| Formula | Symmetry | Case | Method | Median mean free path of heat carriers [nm] | Median group velocity vg of the heat carriers [km/s] | Median phonon scattering time for heat-carrying modes [ps] |
|---|---|---|---|---|---|---|
| trigonal Ba₃MnSb₂O₆ | P3̄m1 | for T = 300 K | r²SCAN+U | 21 | 2.4 | 8.3 |
| monoclinic ordered CuAlSe₁.₅S₀.₅ | C2 | for T = 300 K | r2SCAN meta-GGA | 150 | 2.6 | 58 |
| Mg2MnTe3 | Cc | at 300 K | r²SCAN+rVV10 | 180 | 1.9 | 96 |
| tetragonal tantalum metal | P4₂/mnm | for T = 300 K | r2SCAN meta-GGA | 41 | 2.0 | 19 |
| Cu2MgSiSe4 | I-42m | at 600 K | r2SCAN meta-GGA | 53 | 2.3 | 19 |
| tetragonal SrZnAsF | P4/nmm | for T = 300 K | r2SCAN meta-GGA | 23 | 2.3 | 8.7 |
| monoclinic Ca₆S₅ | C2/m | for T = 600 K | r²SCAN+rVV10 | 22 | 3.2 | 6.5 |
| triclinic Na₄NiTeO₆ | P1̄ | for T = 300 K | r²SCAN+U | 14 | 3.1 | 4.3 |
| monoclinic AuRhS₂ | C2/c | for T = 600 K | r2SCAN meta-GGA | 17 | 2.3 | 7.5 |
| O3-NaScO₂ | - | for T = 300 K | r2SCAN meta-GGA | 16 | 4.4 | 3.5 |
| monoclinic lanthanum sesquiselenide | P2₁/m | for T = 300 K | r²SCAN+rVV10 | 17 | 1.9 | 9.5 |
| rhombohedral ordered Cd₀.₈Zn₀.₂Se | R3m | for T = 300 K | r²SCAN+rVV10 | 79 | 1.7 | 32 |
| orthorhombic Ca₂HfS₄ | Cmmm | for T = 300 K | r2SCAN meta-GGA | 23 | 2.7 | 10 |
| orthorhombic Zn₂VN₃ | Cmc2₁ | for T = 300 K | r2SCAN meta-GGA | 290 | 3.3 | 68 |
| orthorhombic La₂CuInS₅ | Cmc2₁ | for T = 300 K | r2SCAN meta-GGA | 29 | 2.3 | 11 |
| orthorhombic thulium orthochromite | Pnma | for T = 600 K | r²SCAN+U | 34 | 3.1 | 10 |